DFT results

| Crystal | Symmetry | Functional | Remark | Result |
|---|---|---|---|---|
| cesium aluminum oxide (CsAlO$_2$) | I4$_1$/amd, tetragonal | mBEEF | - | volume of the unit cell (Z = 4) 270.7 Å³; volume per atom 16.92 Å³ |
| B2 Cd1 O4 | Cccm, orthorhombic | r2SCAN+D3(BJ)-ATM | - | cell volume 260.7 Å³; number of formula units Z 4; volume per atom 9.309 Å³ |
| Ni$_3$Fe intermetallic | Pmmn, orthorhombic | PBEsol | - | unit-cell volume (8 atoms) 84.54 Å³ |
| Ba$_2$CaBi$_2$ intermetallic | P-3m1, trigonal | HISS | - | volume of the unit cell (Z = 1) 215.8 Å³; volume per atom 43.15 Å³ |
| CdMnSSe | R3m | MACE-MPA-0 (machine-learned potential) | not the ground state | cell volume V (hexagonal axes, 12 atoms) 249.6 Å³ |
| UB12 | Fm-3m | r2SCAN+rVV10 | - | conventional cell volume (52 atoms) 411.8 Å³ |
| Cu3Au-type Ni$_3$In | - | PBEsol | - | unit cell volume 49.95 Å³; number of formula units Z 1 |
| Sr2MgMoO6 | I4/m | r2SCAN+D3(BJ) | - | cell volume 243.3 Å³; number of formula units Z 2; volume per atom 12.16 Å³ |
| thallium niobium vanadium oxide (Tl$_2$NbVO$_6$) | Imm2, orthorhombic | r2SCAN | - | unit cell volume (40 atoms) 576.4 Å³; volume per atom 14.41 Å³ |
| potassium europium manganese oxide (KEuMn$_2$O$_6$) | P4/mmm, tetragonal | HSE06 | - | cell volume 105.8 Å³; number of formula units Z 1 |
| potassium barium bismuth phosphide (KBa$_4$BiP$_2$) | I4/mcm, tetragonal | r2SCAN+rVV10 | - | unit cell volume (Z = 4) 1203 Å³; volume per atom 37.60 Å³ |
| BaSr3NiO5 | R3m | r2SCAN+U | - | volume of the conventional unit cell (hexagonal axes, 30 atoms) 477.3 Å³; volume per atom 15.91 Å³ |
| VCu$_7$ intermetallic | Fm-3m, cubic | HSE06 | - | unit cell volume 403.2 Å³; number of formula units Z 4 |
| CuAu6Sn | C2/m | r2SCAN | - | unit cell volume 281.8 Å³; number of formula units Z 2; volume per atom 17.61 Å³ |
| gold indium copper antimonide (AuIn$_2$Cu$_2$Sb) | R-3m, rhombohedral | r2SCAN | - | volume of the unit cell (hexagonal axes, Z = 3) 361.4 Å³; volume per atom 20.08 Å³ |
| cubic SrF$_2$ | Fm-3m, cubic | PBEsol | - | unit cell volume 191.9 Å³; number of atoms in the cell 12; volume per atom 15.99 Å³ |
| hafnium tin selenide (HfSnSe$_4$) | Pc, monoclinic | PBE | - | unit cell volume 291.8 Å³; number of formula units Z 2 |
| delafossite CuInO$_2$ | R-3m, rhombohedral | PBEsol | - | cell volume V (hexagonal axes) 162.6 Å³; number of formula units Z 3 |
| potassium lithium niobium oxide (K$_3$Li$_2$Nb$_5$O$_{15}$) | P4/mbm, tetragonal | PET-OMat-S+D3(BJ) (machine-learned potential) | - | cell volume (50 atoms) 655.3 Å³; volume per atom 13.11 Å³ |
| TiNi5Cu2 | I4/mmm | HSE12 | - | cell volume V 179.2 Å³; number of formula units Z 2 |
| Ta3Si5 | P4/mmm | PBEsol | - | unit-cell volume 118.8 Å³; number of formula units Z 1 |
| gallium antimonide (GaSb) | - | rev-vdW-DF2 | - | unit cell volume (Z = 4) 240.8 Å³; volume per atom 30.10 Å³ |
| zirconium vanadium sulfide (ZrV$_2$S$_5$) | P-1, triclinic | r2SCAN+rVV10 | - | volume of the unit cell (16 atoms) 311.8 Å³; volume per atom 19.49 Å³ |
| Ca5Se4Te | I4/m | LDA | - | volume of the unit cell 510.2 Å³; number of atoms in the cell 20 |
| Ba4 In1 O12 Sb3 | P4/mmm, tetragonal | r2SCAN+rVV10 | - | unit cell volume 293.0 Å³; number of formula units Z 1; volume per atom 14.65 Å³ |
| IrRhCdGa intermetallic | F-43m, cubic | rSCAN | - | unit cell volume (Z = 4) 240.1 Å³ |
| A15 V3Pb | Pm-3n | PBEsol | - | cell volume V (Z = 2) 121.8 Å³ |
| W$_2$RuPt intermetallic | Cmmm, orthorhombic | PET-OMAD-S (machine-learned potential) | - | unit cell volume (8 atoms) 118.3 Å³ |
| Hf2 N3 Si1 Zr2 | C2/m, monoclinic | PBE | doubtful: the cells may differ in a second way, such as a distortion that only some of them made, so their differences needn't come from the stated change | volume of the conventional unit cell 218.8 Å³; number of formula units Z 2 |
| RhIn$_2$ intermetallic | Fm-3m, cubic | r2SCAN-L | - | cell volume V (Z = 4) 258.0 Å³; volume per atom 21.50 Å³ |
| barium chromium tin sulfide (BaCr$_2$SnS$_5$) | P-1, triclinic | r2SCAN | - | unit cell volume (Z = 4) 886.0 Å³ |
| indium gallium nitride (InGa$_2$N$_3$) | Imm2, orthorhombic | PBE | - | cell volume 156.9 Å³; number of formula units Z 2 |